Simulation summary

According to r2SCAN+SOC, holes in YIn(PO4)2 [I-4m2] has a Seebeck coefficient at 300 K (doping 1e+18 per cm³) of 671 μV/K, a Seebeck coefficient at 300 K (doping 1e+19 per cm³) of 473 μV/K, a Seebeck coefficient at 300 K (doping 1e+20 per cm³) of 279 μV/K and a Seebeck coefficient at 300 K (doping 1e+21 per cm³) of 117 μV/K. At the r2SCAN+rVV10 level, C15H14N4O [P-1] shows a hole mass (at 2° from c) of 12 m_e. At the r2SCANh level, RbNbSe3 [Cmc21] (-1% biaxial strain in the (001) plane) shows a theoretical smallest direct gap of 0.501 eV. At the r²SCAN level, a MnFeSi2(111) slab [P21] shows a surface energy of 2.0 J/m². According to r²SCAN, K2Sb4O11 [C2/m] (temperature: 300 K) has a median free path (heat carriers) of 1.6 nm, a median speed (heat carriers) of 1.4 km/s and a median lifetime (heat carriers) of 1.3 ps. According to r²SCAN, Li6PaO6 [R-3m] has an electrons per atom (filled shells, Pa 6d) of 1.7, a band centre from the Fermi level (filled shells, Pa 6d) of -2.89 eV, an electrons per atom (filled shells, Pa 5f) of 1.6, a band centre from the Fermi level (filled shells, Pa 5f) of -1.56 eV, an electrons per atom (filled shells, O 2p) of 5.0 and a band centre from the Fermi level (filled shells, O 2p) of -1.74 eV. At the r2SCAN+rVV10 level, Eu3InO [Pm-3m] shows an electrons per atom (filled shells, In 5p) of 2.1, a band centre from the Fermi level (filled shells, In 5p) of -0.99 eV, an electrons per atom (filled shells, O 2p) of 4.8 and a band centre from the Fermi level (filled shells, O 2p) of -4.67 eV. At the r2SCAN+rVV10 level, LiCeSb2 [P4/nmm] shows a cohesive energy of 3.84 eV/atom, a density of 6.39 g/cm³ and a formation energy with spin-orbit coupling of -0.958 eV/atom. At the LDA level, RbNaRuF6 [P312] shows a volume of 17 Å³ per atom. According to r²SCAN, Li7CmO6 [P1] has a nearest neighbours (Li–O) of 1.84 Å and a nearest neighbours (Cm–O) of 2.09 Å. According to r2SCAN+U, Y2MoO5 [Pnma] has a nearest neighbours (Mo–O) of 2.07 Å and a nearest neighbours (Y–O) of 2.33 Å. At the r2SCAN+rVV10 level, RbCu2I2Br [P21/m] shows a volume of 31 Å³ per atom. At the r²SCAN level, La2AuS4 [P21/c] shows an electron density of states mass of 2.1 m_e, an effective density of conduction states at 300 K of 7.8e+19 per cm³, a distance to the next conduction band of 0.00 eV, a hole mass of 1.6 m_e, a hole density of states mass of 3.7 m_e and an effective density of valence states at 300 K of 1.8e+20 per cm³. According to r2SCAN+U, CaLaFeVO6 [Pc] has a bulk over shear modulus of 2.08, a longitudinal sound speed of 7.39 km/s, a transverse sound speed of 4.00 km/s, a mean sound speed of 4.46 km/s, a Debye temperature of 588 K and a minimum lattice thermal conductivity of 1.7 W/(m K). At the r²SCAN level, a BaPd2Sn(10-12) slab [P63/mmc] shows a surface energy of 0.8 J/m². At the r²SCAN level, Pd7Sb [Fm-3m] shows a volume of 16 Å³ per atom. At the r²SCAN level, a random alloy of Ba2Y0.25Tm0.75RuO6 [Fm-3m] shows a volume of 14 Å³ per atom. At the r2SCAN+rVV10 with HSE06 band edges level, N_O in Bi2S6O21 [P-1] (2i site, fractional coordinates 0.27, 0.72, 0.44, growth regime where this defect forms most readily) shows a formation energy with Fermi level at valence band top (charge +1) of 2.32 eV, a formation energy with Fermi level at valence band top (charge 0) of 3.07 eV and a formation energy with Fermi level at valence band top (charge -1) of 5.08 eV. At the GGA-PBEsol level, Ti4MnAu3 [P4/mmm] shows a density of states within about 0.2 eV of the Fermi level of 0.923 states/eV per atom, a spin polarisation near the Fermi level of -2.75 % and a largest spin moment on one atom of 0.306 μB. According to HSE06, RbMnPuBr6 [P-31c] has a theoretical band gap of 3.4 eV. According to r2SCAN+rVV10, Cmcm hafnium pentatelluride (010)/I4/mmm titanium trialuminide (001) has a work of separation of 1.20 J/m², a shortest distance across of 2.54 Å and a contact potential of 0.14 eV. At the BEEF-vdW level, BaV6O11 [P63/mmc] shows a formation energy of -2.5 eV per atom. At the r2SCAN+U with independent particles and r2SCAN+U's gap, where absorption reaches 1 per μm level, MgV2O5 [Cmcm] (gap: own, wavelength: 589, thickness: 500) (remark: by direct transitions alone, 0.17 eV above the indirect gap) shows a photon energy at which absorption reaches 1 per μm of 2.42 eV. At the GFN1-xTB (tight binding) level, Ti3Nb2V2N7 [R3m] (under an applied pressure of 10 GPa) shows a volume of 8 Å³ per atom. According to r²SCAN, a La2MnIr3(01-12) slab [R-3m] (outermost layer MnIr, subsurface La and, on the other side, outermost layer La, subsurface 2 Ir) has a mean surface energy of 1.39 J/m² and a mean tensile surface stress averaged over directions of 1.9 N/m. At the GGA-PBEsol level, NaAg4Br5 [I4/mmm] (under biaxial strain of +1.6% in the (001) plane) shows a lowest optical phonon at the zone centre (negative if imaginary) of 18.49 cm⁻¹. According to HSE06+BSE, SbOF [P21] has a binding energy of the lowest direct exciton of 0.422 eV, an energy of the lowest bright exciton of 3.776 eV and a refractive index at 589 nm with excitons of 2.217. At the r2SCAN+U level, Rb3Co2PaO6 [C2/m] shows a site moments (Co) of 2.65 μB. At the HSE06 level, K4CrO4(NO3)2 [P21/c] shows a theoretical least direct gap of 4.74 eV and a theoretical band gap with spin-orbit coupling of 4.73 eV. At the r²SCAN level, Li4Be3(PO4)3Br [P-43n] shows a highest phonon frequency of 1163 cm-1, a mean phonon frequency of 532 cm-1, a Debye temperature of the mean phonon frequency of 1020 K, a widest phonon gap of 172 cm-1, a zero point energy of 98.9 meV/atom and an isochoric specific heat at 298 K of 0.835 J/(g K). According to HSE06, Sn on Ga's site next to a vacancy of Zn in InGaZnO4 [P2/m] (an ordered alloy) (remark: shallow levels aren't counted) has a lowest stable charge of -1 e. According to r2SCAN+rVV10, I4/mcm Fe2B(001) on I4/mmm Sr4As2O(001) has a shortest distance across of 2.29 Å and an interface dipole of 3.16 eV.